Simulation summary

CuGa₂Mg₃ (Ibam); r2SCAN meta-GGA; energy above the ground-state hull 102 meV per atom; cohesive energy 2.54 eV/atom; D(E_F) 0.28 per eV per atom; γ_band 3.96 mJ/(mol K²); density ρ 4.20 g/cc
TiNi2Pd6 (C2/m); r2SCAN meta-GGA; energy above the ground-state hull 83 meV per atom; cohesive energy 4.54 eV/atom; D(E_F) 0.80 per eV per atom; γ_band 17.10 mJ/(mol K²); density ρ 10.57 g/cc